Calculated properties

Compound & Space group & Method & Remark & Result \\
\hline
rock-salt scandium monosulfide & No. 225 & DFT-PBE & - & conventional cell volume 141.6 Å³; number of formula units Z 4; volume per atom 17.70 Å³ \\
AuInCr4S8 & F-43m & MACE-MPA-0 (machine-learned potential) & - & unit cell volume (Z = 4) 1084 Å³ \\
MnIr2Sn4 & No. 166 & DFT-HSE06 & not the ground state; doubtful: it relaxed to a cell whose proportions differ from the given one's by over 8% & unit cell volume (hexagonal axes, Z = 3) 416.6 Å³ \\
Ag2HCl & No. 166 & DFT-PBEsol & - & conventional cell volume (hexagonal axes, 12 atoms) 174.7 Å³ \\
copper niobate (CuNb2O6) & No. 136 & CHGNet 0.3.0 (machine-learned potential) & - & unit cell volume (Z = 2) 213.2 Å³ \\
anhydrite (calcium sulfate) & No. 63 & DFT-r2SCAN & - & volume of the unit cell 304.8 Å³; number of formula units Z 4; volume per atom 12.70 Å³ \\
Cd5S4Se & No. 160 & PET-OMAD-S (machine-learned potential) & - & unit cell volume (hexagonal axes) 761.7 Å³; number of formula units Z 3 \\
BaHgO2 & No. 166 & DFT-r2SCAN & - & volume of the unit cell (hexagonal axes, Z = 3) 287.1 Å³ \\
Au2Zr5N4 & No. 194 & DFT-r2SCAN & - & unit cell volume (Z = 2) 313.3 Å³; volume per atom 14.24 Å³ \\
Ga6N2P2SbAs & No. 1 & DFT-HSE06 & - & volume of the conventional unit cell (12 atoms) 220.7 Å³; volume per atom 18.40 Å³ \\
VNbO4 & C2/m & DFT-HSE06 & - & cell volume V 304.6 Å³; number of atoms in the cell 24 \\
PtZn & Pm-3m & DFT-PBE & - & conventional cell volume 29.18 Å³; number of formula units Z 1 \\
L12 Pt3Ga & - & BLYP & - & cell volume 65.43 Å³; number of formula units Z 1; volume per atom 16.36 Å³ \\
M-yttrium tantalate & - & MACE-MPA-0+D3(BJ) (machine-learned potential) & - & volume of the conventional unit cell (24 atoms) 298.2 Å³ \\
Tl2FeBr2F2 & C2/m & r2SCAN+U+rVV10 & - & volume of the conventional unit cell 326.3 Å³; number of atoms in the cell 14 \\
SrGaNbO5 & No. 15 & DFT-PBEsol & - & unit cell volume 434.7 Å³; number of atoms in the cell 32 \\